First-principles data

With r2SCAN meta-GGA, we obtain for Mn₃Ni₄Al [P4/mmm, tetragonal] a volume of the unit cell of 98.00 Å³, a number of formula units Z of 1 and a volume per atom of 12.25 Å³.